DFT results

1. CaScNi2Al4 (Amm2, No. 38): DFT (r2SCAN) optical reflectivity R at 450 nm 54 %, optical reflectivity R at 550 nm 53 %, optical reflectivity R at 633 nm 53 %, optical reflectivity R at 650 nm 53 %